Simulation summary

r2SCAN meta-GGA run on RhPdAl2 (P4/mmm) finished: mean Bader basin volume V_Bader of Rh = 22.4 Å^3, mean Bader basin volume V_Bader of Pd = 21.0 Å^3, mean Bader basin volume V_Bader of Al = 5.8 Å^3
r2SCAN meta-GGA run on ZrNi2In5 (I4/mmm, No. 139) finished: Zr 4d PDOS at EF (states/eV/Zr atom) = 0.95, Ni 3d PDOS at EF (states/eV/Ni atom) = 0.50, In 5s PDOS at EF (states/eV/In atom) = 0.030, In 5p PDOS at EF (states/eV/In atom) = 0.17
r2SCAN meta-GGA run on V6Ga2Al (P-1, No. 2) finished: Im ε_inter at ħω = 0.5 eV = 72, Im ε_inter at ħω = 0.75 eV = 49, Im ε_inter at ħω = 1 eV = 41, Im ε_inter at ħω = 1.25 eV = 34, Im ε_inter at ħω = 1.5 eV = 31, Im ε_inter at ħω = 2 eV = 24
r2SCAN meta-GGA run on ordered Ge0.25Si0.75 (I-42d, No. 122), (112)-oriented surface (remark: may be polar) finished: E_surf = 1.56 J m⁻²
PET-OMat-S (machine-learned potential) run on Co2Pt2Ni4SiGe3 (I4mm, No. 107) finished: volume = 12.9 Å³ per atom
HSE06 with spin–orbit coupling run on Ba2SrO3 (Fddd, No. 70), free carriers (electrons) finished: peak thermoelectric power factor per relaxation time at 300 K = 11 ×10¹⁰ W/(m K² s), peak thermoelectric power factor per relaxation time at 600 K = 29 ×10¹⁰ W/(m K² s), peak thermoelectric power factor per relaxation time at 900 K = 47 ×10¹⁰ W/(m K² s)
r2SCAN meta-GGA run on VW6Mo5 (Immm, No. 71) finished: average partial charge on vanadium by Bader partitioning = 0.83 e, average partial charge on tungsten by Bader partitioning = -0.17 e, average partial charge on molybdenum by Bader partitioning = 0.04 e
r2SCAN meta-GGA run on NaPuBe2H8 (P-3, No. 147) finished: R at λ = 450 nm = 11 %, R at λ = 550 nm = 10 %, R at λ = 633 nm = 11 %, R at λ = 650 nm = 11 %